Calculated properties

[DFT (r2SCAN)] orthorhombic TaAlB (space group Cmcm): bulk modulus = 207 GPa
[PET-OMat-S (machine-learned potential)] monoclinic ordered Cu₂Si₀.₅Ge₀.₅S₃ (space group Cm): bulk modulus = 74 GPa
[r2SCAN+rVV10] orthorhombic KNaSe (space group Pnma): bulk modulus = 25 GPa
[r2SCAN+U] rhombohedral BaNi₃V₂O₈(OH)₂ (space group R-3m): bulk modulus = 102 GPa
[MACE-MPA-0 (machine-learned potential)] Ta2S5 (space group C2/c): bulk modulus = 37 GPa
[DFT (LDA)] rocksalt tantalum carbide (space group Fm-3m): bulk modulus = 361 GPa; vs experiment: bulk modulus = 330 GPa (298 K, isothermal)
[DFT (r2SCAN)] Na2In (space group C2221): bulk modulus = 17 GPa
[DFT (r2SCAN)] Zr7GeV16O56 (space group R-3): bulk modulus = 23 GPa
[PET-OMAD-S (machine-learned potential)] hexagonal calcium nitride (space group P6₃/mmc): bulk modulus = 70 GPa
[DFT (r2SCAN)] NdScGe (space group I4/mmm): bulk modulus = 71 GPa
[DFT (r2SCAN)] tetragonal Sm₂MgGe₂ (space group P4/mbm): bulk modulus = 75 GPa
[DFT (r2SCAN)] ZrTi5C6 (space group C2/m): bulk modulus = 253 GPa
[HSE12s] Cu7Ga (space group Fm-3m): bulk modulus = 117 GPa
[DFT (PBEsol)] trigonal SrPd₂O₆ (space group P-31m): bulk modulus = 96 GPa
[DFT (r2SCAN)] VRhIrZn (space group Pmm2): bulk modulus = 234 GPa
[r2SCAN+rVV10] triclinic C₁₂H₁₁CuIN₃S₂ (space group P-1): bulk modulus = 11 GPa
[DFT (r2SCAN)] tetragonal Pt₇InBi₂P₂ (space group I4/mmm): bulk modulus = 150 GPa
[DFT (r2SCAN)] Hf3Cu4Si6 (space group I4/mmm): bulk modulus = 147 GPa
[PET-MAD-S 1.6 (machine-learned potential)] rhombohedral Mg₄Pd₃Zn (space group R-3m): bulk modulus = 82 GPa
[DFT (r2SCAN)] hexagonal SrTl₂ (space group P6₃/mmc): bulk modulus = 34 GPa
[r2SCAN+rVV10] monoclinic CaBi₂O₄ (space group C2/m): bulk modulus = 56 GPa
[DFT (r2SCAN)] orthorhombic YCu₂Al₅ (space group Immm): bulk modulus = 102 GPa
[DFT (r2SCAN)] LuRhO3 (space group R-3): bulk modulus = 192 GPa
[PET-OMAD-S (machine-learned potential)] scheelite-type calcium tungstate: bulk modulus = 81 GPa; vs experiment: bulk modulus = 76.5 GPa (scheelite, single crystal, 298 K, adiabatic)
[DFT (r2SCAN)] monoclinic BaSrCaAu₂ (space group C2/m): bulk modulus = 28 GPa
[r2SCAN+rVV10] orthorhombic CuHgAlSe₃ (space group C222₁): bulk modulus = 65 GPa
[DFT (r2SCAN)] HfFe3Co8Ga4 (space group R-3m): bulk modulus = 193 GPa
[r2SCAN+rVV10] InGa3Te4 (space group P63mc): bulk modulus = 25 GPa
[DFT (r2SCAN)] tetragonal Y₂BiO₂ (space group I4/mmm): bulk modulus = 76 GPa
[MACE-MPA-0 (machine-learned potential)] trigonal AlGa₂N₂P (space group P3m1): bulk modulus = 108 GPa
[r2SCAN+D4] tetradymite (Bi₂Te₂S) (space group R-3m): bulk modulus = 28 GPa
[DFT (r2SCAN)] cubic Ni₂₁Ga₂B₆ (space group Fm-3m): bulk modulus = 241 GPa